Computed values

Q: What does optB86b-vdW give for tetragonal BaC2 (I4/mmm, tetragonal)?
A: The unit-cell parameter a is 4.333 Å and the unit cell dimension c is 7.204 Å.
In the lab, it shows a = 4.39, c = 7.04 Å (tetragonal CaC2 type).

Q: What does r²SCAN give for tetragonal MgMn2S4 (I4_1/amd, tetragonal)?
A: The magnetic moment per atom is 0.00 μ_B/atom.

Q: What does WC give for trigonal Ba2PbTe3 (P-3m1, trigonal)?
A: The calculated band gap Eg is 1.60 eV.

Q: What does r2SCAN+rVV10 give for tetragonal YSbTe (I4/mmm, tetragonal)?
A: The elastic stiffness C11 is 122 GPa, the elastic stiffness C12 is 63.5 GPa, the elastic stiffness C13 is 29.7 GPa, the elastic stiffness C33 is 118 GPa, the elastic stiffness C44 is 29.4 GPa and the elastic stiffness C66 is 68.6 GPa.

Q: What does r²SCAN give for hcp Zr?
A: The magnetic moment per atom is 0.00 μ_B/atom.

Q: What does r2SCAN+rVV10 with HSE06 band edges give for an AlB2(0001)/Cu3VSe4(110) stack (remark: this method failed a lab check: a barrier's change between two metals on one substrate)?
A: The Schottky barrier Φn is 0.89 eV and the Schottky barrier Φp is 0.80 eV.

Task: estimate the r2SCAN with HSE06 band edges result for ErSi/CdS(0001) (remark: this method failed a lab check: a barrier's change between two contacts on one III–V crystal; this method failed a lab check: a barrier's change between two nitrides or other such compounds on Si or Ge; 4f levels left out).
Answer: Schottky barrier Φn -0.21 eV and Schottky barrier Φp 2.37 eV

Task: estimate the r2SCANh result for MnInF3 (P213).
Answer: magnetic moment per atom 0.00 μ_B/atom

Q: What does mBEEF give for Cs2Sn2Cl5I (Amm2) (+1% biaxial strain in the (001) plane)?
A: The energy relative to the unstrained structure is 0.962 meV per atom and the average in-plane stress (σxx + σyy)/2 (tensile > 0) is 0.486 GPa.

Q: What does r2SCAN+rVV10 give for monoclinic Tl3LaPr2Te6 (C2/m, monoclinic) (remark: 4f levels left out)?
A: The calculated band gap Eg is 0.89 eV.

Q: What does PET-OMat-S (machine-learned potential) give for orthorhombic BeCd4Se3Te2 (Imm2, orthorhombic) (under 1 GPa pressure)?
A: The lowest ω_opt(Γ) (< 0 if imaginary) is 26.55 cm-1.

Q: What does GGA-PBEsol give for tetragonal Fe3CoAl2In2 (P4mm, tetragonal) (2/2 superlattice)?
A: The average volume per atom is 13.3 A^3/atom.

Q: What does r²SCAN give for trigonal BaGaPO (P3m1, trigonal) (absolute temperature 600 K)?
A: The intragrain lattice thermal conductivity along a for a grain size of 100 nm is 2.2 W/mK, the lattice thermal conductivity κL of an individual 100 nm crystallite along the b axis is 2.2 W/mK and the c-axis lattice thermal conductivity of a single 100 nm grain is 1.2 W/mK.

Task: estimate the PET-OMat-S (machine-learned potential) result for cubic MnFe2Si (Fm-3m, cubic) (under biaxial strain of +1.6% in the (110) plane).
Answer: energy relative to the unstrained structure 8.187 meV per atom and average in-plane stress (σxx + σyy)/2 (tensile > 0) 7.321 GPa

Task: estimate the r2SCAN+U result for trigonal Ba2YV2F11 (P3_2, trigonal).
Answer: electron DOS effective mass 0.58 m_e, effective density of states at the conduction band edge at 300 K 1.1e+19 per cm³, spacing of the two lowest conduction bands in the spin channel of the CBM 0.32 eV, absolute energy difference between the majority- and minority-spin conduction band edges 0.02 eV, m*_DOS,h 25 m_e and effective DOS Nv (T = 300 K) 3.1e+21 per cm³

Q: What does r²SCAN give for beta-NaN3?
A: The electron effective mass is 1.60 m_e.